{"compound": "SnSSe", "space_group": "P63mc, No. 186", "method": "PET-MAD-S 1.6+D3(BJ) (machine-learned potential)", "unit-cell volume (6 atoms) [Å³]": 146.5, "volume per atom [Å³]": 24.42}
{"compound": "CsRbSe2", "space_group": "Pmc21", "method": "PBEsol", "volume of the unit cell [Å³]": 276.0, "number of formula units Z": 2}
{"compound": "ZnNiSc2", "space_group": "P63cm, No. 185", "method": "PBE", "cell volume [Å³]": 422.4, "number of atoms in the cell": 24}
{"compound": "CdPb2O2Cl2", "space_group": "C2/m, No. 12", "method": "rev-vdW-DF2", "cell volume [Å³]": 306.0, "number of formula units Z": 2, "volume per atom [Å³]": 21.86}
{"compound": "NaRhSSe", "space_group": "R3m", "method": "N12", "unit cell volume (hexagonal axes, Z = 3) [Å³]": 228.0}
{"compound": "In2B2PSb3", "space_group": "R3m, No. 160", "method": "GAM", "cell volume V (hexagonal axes, Z = 3) [Å³]": 590.9, "volume per atom [Å³]": 24.62}
{"compound": "Cd3Hg3S5Se", "space_group": "P3m1", "method": "MACE-MPA-0 (machine-learned potential)", "volume of the unit cell [Å³]": 328.1, "number of atoms in the cell": 12}
{"compound": "InBr3", "space_group": "C2/m", "method": "r2SCAN+rVV10", "cell volume (Z = 4) [Å³]": 494.9, "volume per atom [Å³]": 30.93}